Hg3Sb2I2 in P-1 was studied in LDA, where its volume of the unit cell equals 213.7 Å³ and its number of atoms in the cell equals 7.
scandium platinum germanide (Sc₂PtGe₂) in P4/mbm, #127 was studied in r²SCAN, where its volume of the unit cell (10 atoms) equals 176.7 Å³ and its volume per atom equals 17.67 Å³.
příbramite (copper antimony diselenide) in Pnma, #62 was studied in r2SCAN+rVV10, where its volume of the unit cell equals 375.8 Å³ and its number of formula units Z equals 4.
Within r²SCAN, C₂Ge₂Ti₃ in P3̄m1, #164 is found to have a volume of the unit cell of 92.61 Å³ and a number of formula units Z of 1.
Within PBE, BiPSr₃ in P6̄m2, #187 is found to have a volume of the unit cell of 217.2 Å³, a number of formula units Z of 1 and a volume per atom of 43.44 Å³.
CuPSe₃ in R3̄, #148 was studied in PBEsol, where its volume of the unit cell (hexagonal axes) equals 637.8 Å³ and its number of formula units Z equals 6.
Ta2NbPS10 in Pmm2 was studied in LDA (remark: doubtful: the cell's symmetry or starting geometry may have kept it from a lower structure), where its volume of the unit cell (14 atoms) equals 293.1 Å³ and its volume per atom equals 20.93 Å³.
B19 IrW in Pmma, #51 was studied in PBE, where its volume of the unit cell equals 60.60 Å³ and its number of atoms in the cell equals 4.
Within r2SCAN+rVV10, rubidium mercury platinum bromide (Rb₂Hg₂PtBr₈) in C2/m, #12 is found to have a volume of the unit cell of 811.2 Å³, a number of formula units Z of 2 and a volume per atom of 31.20 Å³.
Within PET-MAD-S 1.6 (machine-learned potential), rocksalt lanthanum monotelluride in Fm3̄m, #225 is found to have a volume of the unit cell (8 atoms) of 268.4 Å³ and a volume per atom of 33.55 Å³.
the La-Sc-Rh-Zn compound La₂ScRhZn₂ in I4/mmm, #139 was studied in r²SCAN, where its volume of the unit cell equals 545.3 Å³, its number of formula units Z equals 4 and its volume per atom equals 22.72 Å³.
Within PBEsol, ordered Ba₀.₅Sr₀.₅SnZnSb₂ in Cm, #8 is found to have a volume of the unit cell (20 atoms) of 585.1 Å³ and a volume per atom of 29.26 Å³.
Zn2PdAl in F-43m was studied in PBEsol, where its volume of the unit cell (16 atoms) equals 225.1 Å³.
Within PET-MAD-S 1.6 (machine-learned potential), Cs2Na2CdP2 in R-3m is found to have a volume of the unit cell (hexagonal axes, 21 atoms) of 759.7 Å³.
Within MACE-MPA-0 (machine-learned potential), MnCrF5 in C2/c is found to have a volume of the unit cell of 380.9 Å³, a number of atoms in the cell of 28 and a volume per atom of 13.61 Å³.
Within PET-OMat-S (machine-learned potential), Ta4MoIr3 in I4/mmm is found to have a volume of the unit cell of 264.6 Å³ and a number of atoms in the cell of 16.
Within PET-OMat-S (machine-learned potential), NiAuSn2 in P-3m1 is found to have a volume of the unit cell of 80.62 Å³, a number of formula units Z of 1 and a volume per atom of 20.15 Å³.
Cs2Zn3N2Se in P6/mmm was studied in PBE, where its volume of the unit cell equals 247.3 Å³, its number of formula units Z equals 1 and its volume per atom equals 30.91 Å³.
the Pt-Sn compound PtSn in P2₁3, #198 was studied in BEEF-vdW, where its volume of the unit cell equals 168.4 Å³, its number of formula units Z equals 4 and its volume per atom equals 21.05 Å³.
Within PBEsol, Cu3In2 in C2/m is found to have a volume of the unit cell of 157.2 Å³ and a number of formula units Z of 2.
ErFe2Co2B in Cmm2 was studied in r²SCAN, where its volume of the unit cell (Z = 4) equals 304.1 Å³ and its volume per atom equals 12.67 Å³.
the V-Mn-Zn compound VMnZn in I4mm, #107 was studied in PBEsol, where its volume of the unit cell equals 73.45 Å³, its number of formula units Z equals 2 and its volume per atom equals 12.24 Å³.
Within MACE-MPA-0 (machine-learned potential), hafnium iridium gold silicide (Hf₄IrAuSi₄) in P4/m, #83 is found to have a volume of the unit cell of 164.8 Å³ and a number of formula units Z of 1.
the Mn-Ir compound Mn₃Ir in I4/mmm, #139 was studied in r²SCAN, where its volume of the unit cell equals 222.7 Å³ and its number of atoms in the cell equals 16.